First-principles data

HfPbRb₂Se₄ (space group P1̄) (P-1 order) was studied in DFT (PBEsol), where its ΔE vs. P2/m order equals -25.75 meV/atom.